Computed values

Formula  Space group  Functional  Remark  Result
trigonal In2AlAs3 (indium aluminum arsenide)  P3m1, no. 156  r²SCAN+rVV10  -  unit cell volume (Z = 1) 157.6 Å³
tetragonal calcium hydride  P4_2/mnm, no. 136  DFT (r2SCAN)  -  unit cell volume (6 atoms) 94.35 Å³; volume per atom 15.73 Å³
monoclinic YCu2O4 (yttrium copper oxide)  C2/c, no. 15  r²SCAN+U  -  unit cell volume (28 atoms) 304.4 Å³
rhombohedral ZrBi2B2O8  R-3m, no. 166  r²SCAN+rVV10  -  unit cell volume (hexagonal axes, 39 atoms) 411.8 Å³
trigonal SnCsIO6  P312, no. 149  DFT (r2SCAN)  -  unit cell volume 166.0 Å³; number of atoms in the cell 9; volume per atom 18.45 Å³
BaSWO6  P3  DFT (PBEsol)  -  unit cell volume (9 atoms) 138.8 Å³; volume per atom 15.42 Å³
tetragonal STO  P4/mbm, no. 127  MACE-MPA-0 (machine-learned potential)  -  unit cell volume 122.6 Å³; number of formula units Z 2
rhombohedral RbK4AuAs2 (rubidium potassium gold arsenide)  R-3m, no. 166  DFT (PBEsol)  -  unit cell volume (hexagonal axes) 762.7 Å³; number of formula units Z 3
NbRhPtZn  I-4m2  DFT (r2SCAN)  -  unit cell volume 119.1 Å³; number of atoms in the cell 8
cubic potassium borohydride  F-43m, no. 216  DFT-LDA  -  unit cell volume 256.8 Å³; number of atoms in the cell 24; volume per atom 10.70 Å³
tetragonal zirconium silicon telluride  P4/nmm, no. 129  DFT (PBEsol)  -  unit cell volume 125.1 Å³; number of atoms in the cell 6
Ag2BeSiTe4  I-4  DFT (r2SCAN)  -  unit cell volume (Z = 2) 449.1 Å³
LiCu3ZrSe4  P-43m  hybrid DFT (HSE06)  -  unit cell volume 200.5 Å³; number of atoms in the cell 9
monoclinic PtZrSTeSe2  Cm, no. 8  r²SCAN+D3(BJ)  -  unit cell volume (Z = 4) 563.3 Å³; volume per atom 23.47 Å³
tetragonal Zr-Mn-Cu compound ZrMnCu2  P4mm, no. 99  DFT (PBEsol)  -  unit cell volume (12 atoms) 174.3 Å³
rhombohedral RbScTe2 (rubidium scandium telluride)  R-3m, no. 166  hybrid DFT (HSE06)  -  unit cell volume (hexagonal axes, 12 atoms) 410.1 Å³
orthorhombic MoTiN (molybdenum titanium nitride)  Pmn2_1, no. 31  PET-OMAD-S (machine-learned potential)  -  unit cell volume 70.37 Å³; number of atoms in the cell 6; volume per atom 11.73 Å³
monoclinic HgGaO2 (mercury gallium oxide)  P2/m, no. 10  r²SCANh  -  unit cell volume 245.6 Å³; number of formula units Z 4
monoclinic barium pernitride  C2/c, no. 15  MS1  -  unit cell volume 224.4 Å³; number of formula units Z 4
tetragonal barium monogermanide  I4_1/amd, no. 141  DFT (r2SCAN)  -  unit cell volume (16 atoms) 538.1 Å³; volume per atom 33.63 Å³
hexagonal Nb4B2SnTe  P-6m2, no. 187  rev-vdW-DF2  -  unit cell volume 132.3 Å³; number of formula units Z 1; volume per atom 16.54 Å³
orthorhombic La-Cu-Au compound LaCuAu2  Cmcm, no. 63  DFT (PBEsol)  -  unit cell volume (Z = 4) 331.1 Å³
Hf3C2N  I4/mmm  DFT (r2SCAN)  -  unit cell volume (12 atoms) 146.3 Å³
orthorhombic LiNaO8Cl2  Amm2, no. 38  DFT (PBE)  doubtful  unit cell volume 329.1 Å³; number of formula units Z 2
Sc3InN4  C2/m  SevenNet-0 (machine-learned potential)  -  unit cell volume (16 atoms) 188.3 Å³
orthorhombic Ca-Ni-Zn compound CaNiZn2  Cmcm, no. 63  DFT (r2SCAN)  -  unit cell volume (Z = 4) 287.2 Å³; volume per atom 17.95 Å³
triclinic C38H22Br2N2O6Zn  P-1, no. 2  r²SCAN+rVV10  -  unit cell volume 744.8 Å³; number of atoms in the cell 71
trigonal Sc3B5N8  P3m1, no. 156  DFT-LDA  -  unit cell volume 154.3 Å³; number of atoms in the cell 16
AgGaSnSiP4  Pc  DFT (r2SCAN)  -  unit cell volume 683.5 Å³; number of formula units Z 4; volume per atom 21.36 Å³
In2Ga3AlAs3P3  Cm  GFN1-xTB (tight binding)  -  unit cell volume (Z = 2) 564.7 Å³
hexagonal Zr-Cu-Sn compound ZrCuSn  P6_3mc, no. 186  DFT (r2SCAN)  -  unit cell volume 112.7 Å³; number of formula units Z 2
tetragonal HfSr2Si2O8  P4bm, no. 100  SevenNet-l3i5 (machine-learned potential)  -  unit cell volume 381.8 Å³; number of atoms in the cell 26; volume per atom 14.68 Å³